Simulation summary

crystal	space group	method	result
V12Au3Ge	Pmmm	r2SCAN	D(EF) with spin-orbit interaction 0.90 per eV per atom
LiSr3PtO6	R-3c, rhombohedral	r2SCAN	D(EF) with spin-orbit interaction 0.42 per eV per atom
LaPt2GaAl	P4/nmm, tetragonal	r2SCAN	D(EF) with spin-orbit interaction 0.59 per eV per atom
YAu3Ga2	C2/m, monoclinic	r2SCAN	D(EF) with spin-orbit interaction 0.28 per eV per atom
Ti6C4Sb	Cmcm, orthorhombic	r2SCAN	D(EF) with spin-orbit interaction 0.28 per eV per atom
CoPt6Cu	Fm-3m, cubic	r2SCAN	D(EF) with spin-orbit interaction 1.10 per eV per atom; cohesion energy calculated with SO coupling 5.02 eV atom⁻¹
ScRh2PtB	P4/mmm, tetragonal	r2SCAN	D(EF) with spin-orbit interaction 0.03 per eV per atom; cohesion energy calculated with SO coupling 6.01 eV atom⁻¹
Sc4SbTe3	I4/mmm	r²SCAN+rVV10	D(EF) with spin-orbit interaction 0.58 per eV per atom
CrPd4Au3	Pmma, orthorhombic	r2SCAN	D(EF) with spin-orbit interaction 0.71 per eV per atom
Y2Au3Zn2	Cmcm, orthorhombic	r2SCAN	D(EF) with spin-orbit interaction 0.51 per eV per atom
CoRh4Ir5	P4/mmm	r2SCAN	D(EF) with spin-orbit interaction 1.09 per eV per atom; cohesion energy calculated with SO coupling 5.77 eV atom⁻¹
Zr2Au3Zn5	Cmc21, orthorhombic	r2SCAN	D(EF) with spin-orbit interaction 0.42 per eV per atom
Ta2VW5	I4/mmm	r2SCAN	D(EF) with spin-orbit interaction 0.46 per eV per atom; cohesion energy calculated with SO coupling 7.27 eV atom⁻¹
Sc2Co2Sn	C2/c, monoclinic	r2SCAN	D(EF) with spin-orbit interaction 0.46 per eV per atom
Ac3CoMn2O9	P-3m1, trigonal	r²SCAN+U	D(EF) with spin-orbit interaction 0.10 per eV per atom
Sc2IrIn	P4/mmm, tetragonal	r2SCAN	D(EF) with spin-orbit interaction 0.51 per eV per atom